Computed values

Compound & Space group & System & Method & Remark & Surface energy γ [J m-2] \\
\hline
Ti$_{6}$CuTe$_{2}$ & P-62m & (10-10) surface, film thickness 18.3 Å & PBEsol & - & 1.52 \\
Fe$_{3}$Al$_{2}$Si$_{4}$ & Cmcm & (100) surface, top layer Fe$_{3}$Al$_{2}$Si$_{4}$, then Fe$_{3}$Al$_{2}$Si$_{4}$ & r²SCAN & - & 2.12 \\
ReC$_{12}$As$_{3}$N$_{12}$F$_{32}$ & P1 & (10-1) surface & r²SCAN & - & 0.04 \\
Ga2TiSe4 & P3m1 & (01-16) surface & r²SCAN & perhaps lowered by a distortion & 0.44 \\
Zr$_{6}$Ru$_{7}$Al$_{16}$ & Fm-3m & (111) surface & r²SCAN & - & 1.95 \\
HfTaC$_{2}$ & P4/mmm & (100) surface, top layer half a layer of TaC, then HfC & r²SCAN & - & 2.65 \\
NiIr2 & Immm & (011) surface, no spin & r²SCAN & - & 2.76 \\
Rh$_{6}$CuAl$_{5}$ & Cmmm & (010) surface, film thickness 18.8 Å & r²SCAN+D3(BJ)-ATM & - & 2.53 \\